According to r2SCAN, orthorhombic CdCsF6Rh (space group Imma) has a number of electrons in occupied 2p states per F atom of 5.7 and a band center ε_2p − E_VBM of occupied F states of -4.12 eV.
According to r²SCAN+rVV10 with HSE06 band edges, strontium-site lanthanum (La_Sr) in orthorhombic MgSb2Sr2 (space group Cmc2_1) (at (0, 0.03, 0) on Wyckoff site 4a, growth optimized to form this defect) has a ΔH_f (E_F = E_VBM + E_g/2) of 0.09 eV.
At the r²SCAN with HSE06 band edges level, F vacancy in KH4F5 (space group I41/a) (site 4b at 0 0.25 0.62, in the growth that favours it most) shows a ΔH_f (E_F = E_VBM + E_g/2) of 0.81 eV.
According to r²SCAN+rVV10, triclinic C10H10Br8N2Sn (space group P-1) has a shear modulus G of 6.3 GPa, a Young's modulus of 16.4 GPa, a Poisson ratio of 0.30, a mass density of 3.09 g/cm3, a bulk modulus (K) of 13.7 GPa and an elastic anisotropy index Aᵁ of 0.79.
At the r2SCAN level, ScZr4N (space group C2/c) shows an ε_1 at 633 nm of 0.64 and an imaginary permittivity ε″ at 633 nm of 23.
According to RPA@r²SCAN, rhombohedral BiSb (space group R3m) (remark: doubtful: it includes the strain energy of another functional's geometry) has a ΔH_mix from the R-3m end members Bi and Sb of -3.639 meV/atom.
According to r2SCAN, S on O's site in amorphous Ga2O3 (mean over sites) (remark: the same calculation in HSE06 failed its lab check; a learned potential made the glass; only 1 of 6 sites gave a value) has a (0/-) thermodynamic transition level above the valence band edge of 3.08 eV.
According to r²SCAN + SOC, free carriers (electrons) in monoclinic AgInO5Se (space group C2/c) has a thermoelectric power (TEP) at 600 K with doping of 1e+18 per cubic centimetre of -448 μV/K, a thermoelectric power (TEP) at 600 K with doping of 1e+19 per cubic centimetre of -254 μV/K and a thermoelectric power (TEP) at 600 K with doping of 1e+20 per cubic centimetre of -94 μV/K.
At the r2SCAN level, monoclinic O5Sr2U (space group P2_1/c) shows a bulk/shear modulus ratio of 2.45, a longitudinal wave velocity of 4.86 km s⁻¹, a sound velocity v_T (shear mode) of 2.50 km s⁻¹, a mean acoustic wave velocity of 2.80 km s⁻¹, a Debye characteristic temperature of 329 K and a κ_ph,min of 0.85 W/m·K.
At the r2SCAN level, Li4RhZrO6 (space group C2) shows a ΔE_f of -2.24 eV/atom.
According to r2SCAN, tetragonal Sb2SiZr5 (space group I4/mcm) has a 11 component of the elastic stiffness tensor in Voigt notation of 233 GPa, a 12 component of the elastic stiffness tensor in Voigt notation of 93.5 GPa, a 13 component of the elastic stiffness tensor in Voigt notation of 65.0 GPa, a 33 component of the elastic stiffness tensor in Voigt notation of 201 GPa, a 44 component of the elastic stiffness tensor in Voigt notation of 49.0 GPa and a 66 component of the elastic stiffness tensor in Voigt notation of 86.2 GPa.
At the r²SCAN+D3(BJ) level, monoclinic S2Sn (space group P2_1/c) shows a lowest q = 0 optical phonon frequency ν_opt (minus sign if imaginary) of 40.74 cm^-1.
At the r2SCAN level, orthorhombic FeSiZr (space group Pnma) shows a 11 component of the elastic stiffness tensor in Voigt notation of 271 GPa, a 12 component of the elastic stiffness tensor in Voigt notation of 127 GPa, a 13 component of the elastic stiffness tensor in Voigt notation of 71.8 GPa, a 22 component of the elastic stiffness tensor in Voigt notation of 227 GPa, a 23 component of the elastic stiffness tensor in Voigt notation of 100 GPa and a 33 component of the elastic stiffness tensor in Voigt notation of 272 GPa.
At the r2SCAN level, cubic F6ScY (space group Fm-3m) shows a ΔE_f of -4.34 eV/atom.
At the PBEsol level, trigonal BaInO6Te(11-20) surface (space group P312) (thickness t = 8.2 Å) shows a surface energy of 0.95 J/m².
At the r²SCAN+rVV10 level, tetragonal Ra3S7Ti2 (space group I4/mmm) shows a computed min. direct gap (incl. SOC) of 0.24 eV.
At the r²SCAN+rVV10 level, triclinic Mg(CH2N5)2·4H2O (space group P-1) shows an effective electron mass at 20° to the ab-plane normal of 2.5 mₑ, an electron effective mass along an axis tilted 12 degrees from [110] of 5.1 mₑ and an electron effective mass along an axis tilted 11 degrees from [1−1−1] of 12 mₑ.
At the r²SCAN shifted to the HSE06 gap level, monoclinic Ga2MgO4 (space group Cm) shows a long-wavelength index of refraction of 1.82, a high-frequency dielectric constant of 3.30, an optical constant n at 589 nm of 1.84, a Δn(λ → ∞) of 0.013, a Δn at 589 nm of 0.013 and an Abbe number of 46. In the lab, Ga2MgO4 (spinel, Fd-3m) shows a refractive index of 2 (single crystal, at 300 nm, ellipsometry).
At the r2SCAN level, Ag2Zn5Ga4 (space group C2/m) shows a product of resistivity and electron mean free path along the least favourable axis of 17.7 ×10⁻¹⁶ Ω m².
According to r²SCAN+rVV10, orthorhombic InScSe3Zn (space group Cmcm) has a bulk/shear modulus ratio of 1.90, a longitudinal wave velocity of 3.37 km s⁻¹, a sound velocity v_T (shear mode) of 1.88 km s⁻¹, a mean acoustic wave velocity of 2.09 km s⁻¹, a Debye characteristic temperature of 215 K and a κ_ph,min of 0.48 W/m·K.
According to r2SCAN, orthorhombic In2O6Te (space group Pnnm) has a highest lattice vibrational frequency of 755 cm^-1, a zone-center wavenumber ν_LO of the highest longitudinal mode of 755 cm^-1, an average phonon frequency of 375 cm^-1, a first-moment Debye temperature of 720 K, a maximum phonon gap of 26 cm^-1 and a zero-point vibrational energy of 69.8 meV/atom.
At the r2SCAN level, hexagonal CuEr3S7Si (space group P6_3) (remark: signs depend on the cell's orientation) shows a piezoelectric coefficient e14 of -0.08 C/m2, a piezoelectric coefficient e15 of -0.32 C/m2, a piezoelectric coefficient e31 of -0.39 C/m2 and a piezoelectric coefficient e33 of 1.77 C/m2.
At the r²SCAN+rVV10 level, La(111)/Ti-terminated TiB2(0001) shows a W_sep of 2.94 J/m², a min(W_sep, 2γ_metal) of 1.70 J/m², a θ_c of 0 degrees and a vertical distance across the interface of 2.79 Å.
At the r²SCAN with HSE06 band edges level, sulfur-site nitrogen (N_S) in B3 MgS (remark: further charges may be stable) shows a (2+/0) thermodynamic transition level below the conduction band edge of 3.95 eV, a (0/-) thermodynamic transition level above the valence band edge of 1.41 eV and a (0/-) thermodynamic transition level below the conduction band edge of 3.11 eV.